Simulation summary

According to GGA-PBEsol, W4CrSiB2 (I4/mcm) has a calculated density of 14.59 g cm⁻³ and an electronic DOS g(EF) of 0.67 per eV per atom.
At the HSE06@PBE level, tetragonal In2BP3 (I-4m2) shows a theoretical direct band gap of 1.057 eV.